Task: estimate the r2SCAN result for Na4Be4AsP3 in No. 187 (temperature: 300).
Answer: highest principal lattice thermal conductivity (LTC) at 300 K from an r2SCAN phonon BTE calculation 15.21 W/m-K, direction-averaged phonon thermal conductivity of the isotopically pure crystal at 300 K from the Boltzmann transport equation with r2SCAN 10.73 W/m-K, four-phonon scattering fraction for heat-carrying modes at 300 K from the Boltzmann transport equation with r2SCAN 22 % and phonon MFP at 50% of cumulative κ_L at 300 K from the Boltzmann transport equation with r2SCAN 17.0 nm

Q: What does HSE06@PBE give for NaCsGeCl6 in F-43m (+1.6% biaxial strain in the (110) plane)?
A: The theoretical lowest direct band-gap energy E_dir is 2.786 eV.

Task: estimate the r2SCAN result for K2ThV2O8 in No. 166.
Answer: net magnetic moment μ 0.00 μB per atom

Q: What does r2SCAN give for VWCN in No. 160?
A: The unit-cell edge length a is 3.024 angstrom, the cell parameter along the c axis is 14.80 angstrom, the volumetric mass density is 11.09 g/cm3 and the mean nearest-neighbor separation is 2.061 angstrom.